Simulation summary

PET-OMat-S (machine-learned potential) run on Mg2CdHgTe4 [I-4], neutral Mg vacancy (site 2 of 2), 32-atom cell, from the pure elements finished: energy of formation = 3.26 eV
r2SCAN meta-GGA run on intermetallic Sc2Pd9Au [P4/mmm] finished: principal component of the electric field gradient at the scandium site = -0.28 ×10²¹ V/m², asymmetry parameter η of the Sc EFG tensor = 0.00, unsigned quadrupole coupling constant (QCC) of Sc = 1.50 MHz, highest ν_NQR(Sc) = 0.320 MHz
r2SCAN meta-GGA run on Rb2B12H12 [Fm-3] finished: pressure derivative of the highest mode frequency = 17.7 cm-1/GPa, Grueneisen coefficient of the highest-lying vibrational mode = 0.08, lowest mode Grüneisen parameter γ_i, excluding modes below 50 cm-1 = 0.07, bulk modulus (K) = 12 GPa
r2SCAN meta-GGA run on GaGeO3 [P-31m] finished: mean Ga on-site force constant = 295 N/m, mean Ge on-site force constant = 451 N/m, mean O on-site force constant = 256 N/m
r2SCAN meta-GGA run on MgNi4Sn6 [I-42m] finished: CIELAB lightness = 79, CIELAB red-green coordinate a* = -1, color parameter b* = 3, C* (CIELAB color) = 3
HSE06 hybrid DFT run on Am2ClF6 [C2/m] finished: theoretical band gap = 0.32 eV
rev-vdW-DF2 run on gold zinc antimonide (Au2ZnSb) [R3m] finished: E_f = -0.06 eV atom⁻¹
diffusion Monte Carlo run on molybdenum iodide (MoI2) [Cmce], cell and atomic positions from r²SCAN+U+rVV10 finished: cohesive energy (E_c) = 3.25 eV atom⁻¹